DFT results

Measurements on Hf (P63/mmc) find a Sommerfeld coefficient of 2.16 mJ/(mol K²) (normal state, critically selected value, low-temperature calorimetry). Measurements on Hf (hexagonal, P63/mmc) find a cohesive energy of 6.44 eV per atom and a density of 13.28 g/cm³ (293 K). We ran r2SCAN on hafnium metal (Hf) (Fmm2, No. 42) and found that its energy above hull is 86 meV/atom, its cohesive energy is 6.28 eV/atom, its states at Fermi level is 1.23 per eV per atom, its unenhanced Sommerfeld coefficient is 2.90 mJ/(mol K²), its density is 13.21 g/cm³ and its formation energy with spin-orbit coupling is 0.086 eV/atom.
When rubidium copper scandium sulfide (RbCuScS<sub>3</sub>) (Cmcm, No. 63) is calculated with r2SCAN, the energy above hull is 29 meV/atom, the cohesive energy is 4.33 eV/atom, the states at Fermi level is 0.50 per eV per atom, the unenhanced Sommerfeld coefficient is 7.08 mJ/(mol K²) and the density is 3.50 g/cm³.
We ran r²SCAN+rVV10 on rhodium titanium telluride (Rh<sub>2</sub>TiTe<sub>3</sub>) (P2<sub>1</sub>/m, No. 11) and found that its energy above hull is 128 meV/atom, its cohesive energy is 4.53 eV/atom, its states at Fermi level is 0.61 per eV per atom, its unenhanced Sommerfeld coefficient is 8.58 mJ/(mol K²), its density is 7.38 g/cm³ and its formation energy with spin-orbit coupling is -0.510 eV/atom.
We ran r2SCAN on B4 C3 Co4 Y3 (I4/mmm, No. 139) and found that its energy above hull is 58 meV/atom, its cohesive energy is 6.06 eV/atom, its states at Fermi level is 0.43 per eV per atom, its unenhanced Sommerfeld coefficient is 14.1 mJ/(mol K²) and its density is 6.00 g/cm³.
When the Ba-Ni-In compound BaNi<sub>2</sub>In<sub>2</sub> (P4/nmm, No. 129) is calculated with r2SCAN, the energy above hull is 195 meV/atom, the cohesive energy is 3.43 eV/atom, the states at Fermi level is 0.69 per eV per atom, the unenhanced Sommerfeld coefficient is 8.10 mJ/(mol K²) and the density is 7.17 g/cm³.
When TaNi2Pt8 (C2/m) is calculated with r2SCAN, the energy above hull is 48 meV/atom, the cohesive energy is 6.03 eV/atom, the states at Fermi level is 0.92 per eV per atom, the unenhanced Sommerfeld coefficient is 23.9 mJ/(mol K²), the density is 19.03 g/cm³ and the formation energy with spin-orbit coupling is -0.317 eV/atom.
When YHfRu2 (P4/mmm) is calculated with r2SCAN, the energy above hull is 6 meV/atom, the cohesive energy is 6.37 eV/atom, the states at Fermi level is 0.38 per eV per atom, the unenhanced Sommerfeld coefficient is 3.60 mJ/(mol K²), the density is 10.76 g/cm³ and the formation energy with spin-orbit coupling is -0.601 eV/atom.
We ran r2SCAN on the Pt-Ag-In compound Pt<sub>2</sub>AgIn (Cmmm, No. 65) and found that its energy above hull is 65 meV/atom, its cohesive energy is 4.48 eV/atom, its states at Fermi level is 0.29 per eV per atom, its unenhanced Sommerfeld coefficient is 2.72 mJ/(mol K²), its density is 15.19 g/cm³ and its formation energy with spin-orbit coupling is -0.289 eV/atom.
When Bi1 C2 Mg1 Zr4 (P-6m2, No. 187) is calculated with r2SCAN, the energy above hull is 78 meV/atom, the cohesive energy is 5.89 eV/atom, the states at Fermi level is 0.52 per eV per atom, the unenhanced Sommerfeld coefficient is 9.84 mJ/(mol K²), the density is 6.79 g/cm³ and the formation energy with spin-orbit coupling is -0.632 eV/atom.
We ran r2SCAN on the V-Ni compound V<sub>2</sub>Ni<sub>3</sub> (Cmcm, No. 63) and found that its energy above hull is 27 meV/atom, its cohesive energy is 4.85 eV/atom, its states at Fermi level is 0.70 per eV per atom, its unenhanced Sommerfeld coefficient is 8.30 mJ/(mol K²) and its density is 8.03 g/cm³.
When CaY2ZrN4 (P2/m) is calculated with r2SCAN, the energy above hull is 80 meV/atom, the cohesive energy is 6.18 eV/atom, the states at Fermi level is 0.011 per eV per atom, the unenhanced Sommerfeld coefficient is 0.24 mJ/(mol K²) and the density is 5.46 g/cm³.
We ran r2SCAN on the La-Ag-Sn compound LaAg<sub>2</sub>Sn (Fm-3m, No. 225) and found that its energy above hull is 129 meV/atom, its cohesive energy is 3.65 eV/atom, its states at Fermi level is 0.43 per eV per atom, its unenhanced Sommerfeld coefficient is 4.08 mJ/(mol K²), its density is 8.41 g/cm³ and its formation energy with spin-orbit coupling is -0.412 eV/atom.